With rev-vdW-DF2, we obtain for ReWS4 [No. 187] a unit-cell volume of 106.8 Å³ and a number of atoms in the cell of 6. With r2SCAN+rVV10, we obtain for BiInTe2 [R-3m] a unit-cell volume (hexagonal axes) of 393.6 Å³ and a number of atoms in the cell of 12. With r2SCAN, we obtain for Ga4Mn [No. 229] a unit-cell volume of 172.7 Å³ and a number of formula units Z of 2. With optB88-vdW, we obtain for NiPt2CoSi2 [No. 160] a unit-cell volume (hexagonal axes, 18 atoms) of 254.6 Å³. With PBEsol, we obtain for Ni4Nb2TiZrSi8 [No. 107] a unit-cell volume of 440.7 Å³ and a number of formula units Z of 2. With r2SCAN, we obtain for GaInCdTe4 [No. 82] a unit-cell volume (14 atoms) of 480.0 Å³. With LDA, we obtain for hexagonal diamond Si [P63/mmc] a unit-cell volume of 78.40 Å³, a number of atoms in the cell of 4 and a volume per atom of 19.60 Å³. With r2SCAN, we obtain for VGaBa2O6 [No. 225] a unit-cell volume (Z = 4) of 491.2 Å³ and a volume per atom of 12.28 Å³. Calculations on PdCo6Fe [No. 25] with PBEsol yield a unit-cell volume (Z = 1) of 88.96 Å³ and a volume per atom of 11.12 Å³. With PET-OMat-S (machine-learned potential), we obtain for PdCoRuSi6 [No. 44] a unit-cell volume (Z = 2) of 260.9 Å³ and a volume per atom of 14.50 Å³. With r2SCAN+rVV10, we obtain for LiAs2F7 [No. 8] a unit-cell volume (Z = 2) of 282.0 Å³. With HSE06, we obtain for Al2Li2Se3S [No. 5] a unit-cell volume of 355.6 Å³ and a number of atoms in the cell of 16. Calculations on Li2BaGa2Ge2 [R-3m] with r2SCAN yield a unit-cell volume (hexagonal axes) of 431.1 Å³, a number of formula units Z of 3 and a volume per atom of 20.53 Å³. With PW91, we obtain for wurtzite zinc sulfide [No. 186] a unit-cell volume (Z = 2) of 80.07 Å³. With HSE06, we obtain for molybdenum [No. 229] a unit-cell volume of 30.86 Å³, a number of atoms in the cell of 2 and a volume per atom of 15.43 Å³. Calculations on RuMn3Zr2 [No. 194] with r2SCAN yield a unit-cell volume of 195.1 Å³ and a number of formula units Z of 2. With r2SCAN+rVV10, we obtain for ScAlCO [P63mc] a unit-cell volume (8 atoms) of 92.32 Å³. Calculations on CaTaVO6 [P1] with r2SCAN+rVV10 yield a unit-cell volume of 115.2 Å³ and a number of formula units Z of 1. Calculations on CH4N2O [No. 62] with HSE06+D3 yield a unit-cell volume (32 atoms) of 261.8 Å³ and a volume per atom of 8.180 Å³. Calculations on AgKTe [No. 129] with PBEsol yield a unit-cell volume of 175.5 Å³ and a number of atoms in the cell of 6. Calculations on Al5AgMoNb [No. 25] with r2SCAN yield a unit-cell volume of 125.1 Å³ and a number of formula units Z of 1. Calculations on Ir2Mn5Zn [No. 38] with PBE (remark: doubtful) yield a unit-cell volume of 205.0 Å³, a number of formula units Z of 2 and a volume per atom of 12.81 Å³. With r2SCAN, we obtain for ZnK3H5 [No. 140] a unit-cell volume of 619.6 Å³, a number of formula units Z of 4 and a volume per atom of 17.21 Å³. Calculations on Lu5ScN6 [No. 12] with PBEsol yield a unit-cell volume (24 atoms) of 304.6 Å³. With r2SCAN+rVV10, we obtain for GaAg2RbCs2S4 [No. 14] a unit-cell volume (Z = 4) of 1267 Å³. With Tersoff (force field), we obtain for SiO2 [P21] a unit-cell volume (12 atoms) of 188.5 Å³. With r2SCAN, we obtain for Cr3MnGaIn [P4mm] a unit-cell volume (Z = 1) of 78.49 Å³. Calculations on hafnium monosulfide [No. 194] with SOGGA11 yield a unit-cell volume (Z = 2) of 68.67 Å³. Calculations on BaMo2As2 [I4/mmm] with PBE yield a unit-cell volume (Z = 2) of 224.3 Å³. Calculations on NiPdHf2Si4 [No. 6] with PET-OMat-S (machine-learned potential) yield a unit-cell volume of 125.7 Å³ and a number of atoms in the cell of 8. Calculations on La2CdCuSi2 [P-6m2] with SCAN yield a unit-cell volume (6 atoms) of 138.9 Å³. Calculations on Ir5W [No. 65] with optB86b-vdW yield a unit-cell volume (12 atoms) of 175.0 Å³.